| crystal | space group | theory | remark | net spin moment [μB/atom] |
|---|---|---|---|---|
| tetragonal In₂SiTe | I-42d | r²SCAN | - | 0.0 |
| cubic Ru₄SnTa₂Zn | Fd-3m | HSE06 | - | 0.0 |
| tetragonal F₆PdTl₂Zn | P4/mmm | r²SCAN | - | 0.0 |
| trigonal ordered Hf₀.₂₅Zr₀.₇₅Zn₂ | P3m1 | r²SCAN | - | 0.4 |
| orthorhombic ordered BaGa₀.₅Al₁.₅ | Pmm2 | r²SCAN | - | 0.0 |
| hexagonal GdH₂I₄Y | P-6m2 | r2SCAN+rVV10 | - | 0.0 |
| CdCoPu2O8 | Cmmm | r2SCAN+U | - | 0.0 |
| chalcopyrite As₂SnZn | - | r2SCAN+rVV10 | - | 0.0 |
| ScCrMn | Amm2 | r²SCAN | - | 0.0 |
| tetragonal ordered Hg₀.₂Cd₀.₈Te | I-4 | r2SCAN+rVV10 | - | 0.0 |
| triclinic Ba₂Ge₂NiP₅ | P1 | r²SCAN | - | 0.0 |
| tetragonal MoNW | P-42₁m | GGA-PBEsol | - | 0.0 |
| monoclinic HfO₃Sn | P2₁/c | HSE06 | - | 0.0 |
| Mg5CrSe6 | C2/m | r²SCAN | - | 0.0 |
| trigonal In₂O₅Ru | P-3m1 | r²SCAN | the magnetic order is undecided | 0.0 |
| rhombohedral Co₃PtSc₄ | R-3m | r²SCAN | - | 0.2 |